Computed values

Compound & Space group & Method & Result \\
\hline
Bi$_3$Se$_4$ & No. 166 & r2SCAN+rVV10 & calculated monolayer bandgap E$_g$ 0.00 eV \\
CuBr & P4/nmm & hybrid DFT (HSE06) & calculated monolayer bandgap E$_g$ 3.21 eV \\
HgIn$_2$Se$_3$ & No. 12 & hybrid DFT (HSE06) & calculated monolayer bandgap E$_g$ 2.26 eV \\
InSb$_2$Se & No. 12 & hybrid DFT (HSE06) & calculated monolayer bandgap E$_g$ 1.21 eV \\
MnTe$_2$ & No. 166 & r2SCAN+rVV10 & calculated monolayer bandgap E$_g$ 0.00 eV \\
C₇H₇CaNO₆ & C2/c & hybrid DFT (HSE06) & calculated monolayer bandgap E$_g$ 5.23 eV \\
GeTe$_4$Ti & No. 36 & hybrid DFT (HSE06) & calculated monolayer bandgap E$_g$ 1.03 eV \\
Cl$_2$O$_5$Sb$_4$ & No. 14 & hybrid DFT (HSE06) & calculated monolayer bandgap E$_g$ 4.23 eV \\
S$_3$SeSnZr & No. 31 & r2SCAN+rVV10 & calculated monolayer bandgap E$_g$ 0.45 eV; calculated monolayer direct band gap 1.15 eV; calculated monolayer band gap with spin-orbit coupling 0.40 eV \\
C$_4$H$_4$CdCl$_2$N$_6$ & No. 15 & hybrid DFT (HSE06) & calculated monolayer bandgap E$_g$ 5.51 eV \\
AtCdTe & No. 12 & r2SCAN+rVV10 & calculated monolayer bandgap E$_g$ 1.69 eV; calculated monolayer direct band gap 1.73 eV; calculated monolayer band gap with spin-orbit coupling 1.48 eV \\
PdZrTe2 & P3m1 & hybrid DFT (HSE06) & calculated monolayer bandgap E$_g$ 1.09 eV \\
InS & P-6m2 & hybrid DFT (HSE06) & calculated monolayer bandgap E$_g$ 2.76 eV \\